Formula  Symmetry  Method  Result
SrBaGe2Se4  P2/m, #10  DFT-PBEsol  cell volume V 216.6 Å³; number of formula units Z 1
niobium subnitride  I4_1/amd, #141  DFT (LDA)  cell volume V (12 atoms) 153.9 Å³
Tl2TeCl4I2  I4/m  DFT-r2SCAN  cell volume V 606.6 Å³; number of formula units Z 2
InSrO6I  P312, #149  GAM  cell volume V 137.9 Å³; number of atoms in the cell 9
CoCrV2  P4/mmm, #123  DFT-r2SCAN  cell volume V 48.60 Å³; number of atoms in the cell 4; volume per atom 12.15 Å³
NiCr3  Pm-3n, #223  PET-OMat-S (machine-learned potential)  cell volume V 90.51 Å³; number of atoms in the cell 8
HfCaLi2Se4  P2/m, #10  DFT-r2SCAN  cell volume V 176.1 Å³; number of atoms in the cell 8; volume per atom 22.01 Å³
Y3LuGaB3  Cm  MACE-MPA-0 (machine-learned potential)  cell volume V 298.2 Å³; number of formula units Z 2
ordered Zr0.5Ti0.5SnSSe3  Cm, #8  r²SCAN+D3(BJ)  cell volume V (24 atoms) 584.4 Å³; volume per atom 24.35 Å³
In5RhDy  P4/mmm, #123  PET-OMat-S (machine-learned potential)  cell volume V 163.7 Å³; number of atoms in the cell 7; volume per atom 23.39 Å³
Mo2HfO5  Cmcm, #63  r²SCAN+U  cell volume V 436.5 Å³; number of atoms in the cell 32
PdLa2Ge2  C2/m, #12  DFT-r2SCAN  cell volume V 495.6 Å³; number of formula units Z 4
V5Ta2  I4/mmm, #139  PET-OMAD-S (machine-learned potential)  cell volume V (Z = 2) 200.9 Å³
silicon dioxide  Pna2_1, #33  PET-MAD-S 1.6 (machine-learned potential)  cell volume V 175.7 Å³; number of formula units Z 4; volume per atom 14.64 Å³
α-thorium(IV) chloride  -  DFT-r2SCAN  cell volume V (Z = 4) 546.8 Å³; volume per atom 27.34 Å³
Ni4Pr3Ba  P2_1/m, #11  DFT-r2SCAN  cell volume V (Z = 2) 386.1 Å³
AlGaZnSc  Pmmm, #47  DFT-PBEsol  cell volume V (Z = 1) 65.06 Å³; volume per atom 16.26 Å³
AlNi2SiGe2  P1, #1  DFT-r2SCAN  cell volume V 165.9 Å³; number of atoms in the cell 12
Ti2ZrN3  Immm, #71  DFT-PBEsol  cell volume V 122.4 Å³; number of formula units Z 2; volume per atom 10.20 Å³
CoPdO2 delafossite  -  DFT-r2SCAN  cell volume V (hexagonal axes, Z = 3) 123.2 Å³
V8N5  Cmmm, #65  PET-OMat-S (machine-learned potential)  cell volume V 263.4 Å³; number of atoms in the cell 26
IrAl3  Cmcm  DFT-PBEsol  cell volume V (16 atoms) 239.3 Å³; volume per atom 14.95 Å³
CrMgRb2F6  P4/mbm, #127  r²SCAN+U  cell volume V (20 atoms) 285.0 Å³
Be6SiO8  Pmn21  DFT-r2SCAN  cell volume V (30 atoms) 228.6 Å³; volume per atom 7.620 Å³